Simulation summary

- NiPt2Fe3 in C2/m: PBE magnetic moment 9.72 μB/formula unit